Simulation summary

Crystal, Symmetry, Method, Hole deformation potential [eV]
Ag2CdGeTe4, I-4, "strained cells' levels (r2SCAN, without spin-orbit coupling)", 2.8
chalcopyrite GaSb₀.₅As₀.₅, -, "strained cells' levels (r2SCAN, without spin-orbit coupling)", 2.0